barium vanadium oxide (Ba$_{2}$V$_{2}$O$_{7}$) (space group P-1, triclinic) by r²SCAN => cell volume V (44 atoms) 721.2 Å³
titanium nitride (Ti$_{3}$N) (space group P-31m, trigonal) by r²SCAN => unit cell volume 111.4 Å³, number of atoms in the cell 8
yttrium bismuth oxide (Y$_{2}$Bi$_{2}$O$_{7}$) (space group P2$_{1}$, monoclinic) by r²SCAN => cell volume 632.3 Å³, number of atoms in the cell 44, volume per atom 14.37 Å³
sodium thallium niobium sulfide (Na$_{2}$TlNbS$_{4}$) (space group Fmm2, orthorhombic) by r²SCAN+rVV10 => unit-cell volume 779.5 Å³, number of formula units Z 4
ScPt2In3 (space group R3m) by PBE => cell volume (hexagonal axes) 404.9 Å³, number of formula units Z 3
gold aluminum sulfide (AuAlS$_{2}$) (space group R-3m, rhombohedral) by LDA => unit-cell volume (hexagonal axes, Z = 3) 223.7 Å³, volume per atom 18.64 Å³
rubidium magnesium vanadium oxide (Rb$_{2}$MgV$_{2}$O$_{7}$) (space group P-42$_{1}$m, tetragonal) by r²SCAN+U => volume of the unit cell 428.2 Å³, number of formula units Z 2
Si$_{2}$CGe (space group Cm, monoclinic) by PET-MAD-S 1.6 (machine-learned potential) => volume of the conventional unit cell 236.9 Å³, number of atoms in the cell 16
rubidium cobalt phosphide (RbCo$_{2}$P$_{2}$) (space group I4/mmm, tetragonal) by PBEsol => volume of the conventional unit cell 179.7 Å³, number of formula units Z 2
rubidium palladium chloride (RbPdCl$_{3}$) (space group Pm-3m, cubic) by r²SCAN+rVV10 => conventional cell volume (5 atoms) 119.9 Å³
K$_{4}$F$_{3}$Br (space group Pmmm, orthorhombic) by vdW-DF-cx => unit cell volume 192.7 Å³, number of formula units Z 1
intermetallic Co$_{5}$Al$_{6}$ (space group Immm, orthorhombic) by PBEsol => conventional cell volume (22 atoms) 266.2 Å³, volume per atom 12.10 Å³
intermetallic Y$_{5}$Rh$_{2}$ (space group C2/c, monoclinic) by r²SCAN => conventional cell volume 741.2 Å³, number of formula units Z 4, volume per atom 26.47 Å³
intermetallic AuAgHg$_{2}$ (space group Pmm2, orthorhombic) by PBEsol => volume of the conventional unit cell 75.13 Å³, number of formula units Z 1, volume per atom 18.78 Å³
wurtzite SnC (space group P63mc) by PBE => cell volume V (Z = 2) 65.33 Å³, volume per atom 16.33 Å³
C15 ScCo$_{2}$ by LDA (remark: doubtful) => cell volume V 295.6 Å³, number of atoms in the cell 24